{"compound": "tetragonal TiNi2Zn", "space_group": "P4/mmm, #123", "method": "PET-OMat-S (machine-learned potential)", "cell volume [Å³]": 51.23, "number of formula units Z": 1}